DFT results

With r2SCAN, we obtain for hexagonal La2O3 a DOS effective mass md* of the conduction band of 2.9 m0, an effective conduction band density of states (300 K) of 1.3e+20 per cm³, a ΔE to next CB of 0.80 eV, an effective mass of holes of 2.4 m0, a mdh* of 9.9 m0 and a Nv at 300 K of 7.8e+20 per cm³. With r2SCAN, we obtain for Pd2MoGe3 [Pmc21, No. 26] a number of electrons in occupied 4p states per Ge atom of 2.6 and an occupied Ge 4p band center relative to the Fermi level of -3.81 eV. Calculations on beta-ZrNBr with r2SCAN+rVV10 yield an energy above the convex hull of 0.0 meV per atom, an E_coh per atom of 6.03 eV/atom and a mass density of 5.47 g cm⁻³. Calculations on In10PtSe10 [Pbam, No. 55] with r2SCAN+rVV10 yield a Pt-5d N(EF) per eV per Pt atom of 0.001, an In-5s N(EF) per eV per In atom of 0.008, an In-5p N(EF) per eV per In atom of 0.009 and a Se-4p N(EF) per eV per Se atom of 0.033.